First-principles data

BeAlCrSe4 (space group Imma); r2SCAN meta-GGA; shear modulus: 50 GPa; Young's modulus: 125 GPa
Sc₈C₃O (space group R3̄m); r2SCAN meta-GGA; permittivity at 633 nm (ε1): -0.03; permittivity at 633 nm (ε2): 10